First-principles data

Compound  Space group  System  Theory  Remark  Result
Pt$_{3}$Sb  I4/mmm  electron carriers  r2SCAN + spin-orbit coupling  The undoped crystal's own electrons and holes change the coefficient by 10 μV/K or more up to 10²¹ per cm³ at 300 K, up to 10²¹ at 600 K and up to 10²¹ at 900 K, and the second set's often at heavier doping and lower temperature too. Those values hang on the overlap, and on giving electrons and holes the same relaxation time. HSE06 gives these bands no gap  Seebeck coefficient at 300 K (doping 1e+18 per cm³) -7 μV/K; Seebeck coefficient at 300 K (doping 1e+19 per cm³) -6 μV/K; Seebeck coefficient at 300 K (doping 1e+20 per cm³) -6 μV/K; Seebeck coefficient at 300 K (doping 1e+21 per cm³) -3 μV/K
ZnB4O7  Cmcm  electrons  HSE06 + spin-orbit coupling  -  Seebeck coefficient at 300 K (doping 1e+18 per cm³) -442 μV/K; Seebeck coefficient at 300 K (doping 1e+19 per cm³) -248 μV/K; Seebeck coefficient at 300 K (doping 1e+20 per cm³) -90 μV/K; Seebeck coefficient at 300 K (doping 1e+21 per cm³) -25 μV/K
F$_{12}$Sb$_{2}$Sr  P$\bar{1}$  electron carriers  r2SCAN + spin-orbit coupling  -  Seebeck coefficient at 300 K (doping 1e+18 per cm³) -458 μV/K; Seebeck coefficient at 300 K (doping 1e+19 per cm³) -264 μV/K; Seebeck coefficient at 300 K (doping 1e+20 per cm³) -100 μV/K
As$_{4}$BeSn$_{2}$Zn  I$\bar{4}$2m  p-type carriers  r2SCAN + spin-orbit coupling  The undoped crystal's own electrons and holes change the coefficient by 10 μV/K or more up to 10¹⁸ per cm³ at 600 K and up to 10¹⁹ at 900 K, and the second set's often at heavier doping and lower temperature too. Those values, of which some even have their sign reversed, hang on the gap, and on giving electrons and holes the same relaxation time. r2SCAN usually makes a gap too narrow. HSE06 gives these bands a gap of 0.73 eV  Seebeck coefficient at 300 K (doping 1e+18 per cm³) 322 μV/K; Seebeck coefficient at 300 K (doping 1e+19 per cm³) 182 μV/K; Seebeck coefficient at 300 K (doping 1e+20 per cm³) 92 μV/K; Seebeck coefficient at 300 K (doping 1e+21 per cm³) 39 μV/K
monoclinic gallium telluride  -  p-type carriers  r2SCAN + spin-orbit coupling  -  Seebeck coefficient at 300 K (doping 1e+18 per cm³) 473 μV/K; Seebeck coefficient at 300 K (doping 1e+19 per cm³) 282 μV/K; Seebeck coefficient at 300 K (doping 1e+20 per cm³) 118 μV/K; Seebeck coefficient at 300 K (doping 1e+21 per cm³) 22 μV/K
Br$_{10}$PdY$_{6}$  P$\bar{1}$  electron carriers  r2SCAN + spin-orbit coupling  The undoped crystal's own electrons and holes change the coefficient by 10 μV/K or more up to 10¹⁹ per cm³ at 600 K and up to 10²⁰ at 900 K, and the second set's often at heavier doping and lower temperature too. Those values hang on the gap, and on giving electrons and holes the same relaxation time. r2SCAN usually makes a gap too narrow. HSE06 gives these bands a gap of 0.72 eV  Seebeck coefficient at 300 K (doping 1e+18 per cm³) -519 μV/K; Seebeck coefficient at 300 K (doping 1e+19 per cm³) -326 μV/K; Seebeck coefficient at 300 K (doping 1e+20 per cm³) -164 μV/K; Seebeck coefficient at 300 K (doping 1e+21 per cm³) -48 μV/K